DFT results

## Cr3Bi2 in R-3m
PBEsol+DMFT results
Sommerfeld constant: 11.290 mJ/(mol K²)

## Mn2CoFe3 in C2/m, #12, -1.6% biaxial strain in the (001) plane
PBEsol+DMFT results
Sommerfeld constant: 43.854 mJ/(mol K²)

## Pd3Cu in Pmmm
PBEsol+DMFT results
Sommerfeld constant: 15.960 mJ/(mol K²)

## TaNb5 in C2/m, #12
PBEsol+DMFT results
Sommerfeld constant: 21.918 mJ/(mol K²)

## Ti4O5 in I4/m, #87, (001) slab, 4.1 Å film
PBEsol+DMFT results
Sommerfeld constant: 10.242 mJ/(mol K²)

## In2Ni12MoV in I4/mmm, #139
PBEsol+DMFT results
Sommerfeld constant: 33.94 mJ/(mol K²)

## Fe4ReV in F-43m, #216, +1% biaxial strain in the (001) plane
PBEsol+DMFT results
Sommerfeld constant: 56.922 mJ/(mol K²)

## Ir6TiHf in Fm-3m, #225
PBEsol+DMFT results
Sommerfeld constant: 13.624 mJ/(mol K²)

## Ru4NbY3 in P4/mmm, #123
PBEsol+DMFT results
Sommerfeld constant: 8.384 mJ/(mol K²)

## Ni4PdCo in P3m1, #156, -1.2% uniaxial strain along [11-20]
PBEsol+DMFT results
Sommerfeld constant: 113.76 mJ/(mol K²)

## Mn2WGe in P4/mmm, #123
PBEsol+DMFT results
Sommerfeld constant: 5.740 mJ/(mol K²)

## Al2Ti in P6_3/mmc, #194, on the lattice of ScAl2
PBEsol+DMFT results
Sommerfeld constant: 3.057 mJ/(mol K²)